Computed values

Fe2GeO4 in #227, start: HSE06 by DFT (HSE06) => band gap of the HSE06 run from which G0W0 starts 2.17 eV